Calculated properties

[LDA] ordered Si0.5Ge0.3Sn0.2 (R3m, no. 160): unit cell volume (hexagonal axes) = 700.8 Å³, number of atoms in the cell = 30, volume per atom = 23.36 Å³
[r²SCAN] Sr2(VO)3(SeO3)5 (Pnma, no. 62): volume of the unit cell (Z = 4) = 1628 Å³
[r²SCAN] Nb6B3C (Amm2, no. 38): unit-cell volume = 249.1 Å³, number of atoms in the cell = 20
[r²SCAN] B1 tantalum carbide: cell volume = 89.20 Å³, number of atoms in the cell = 8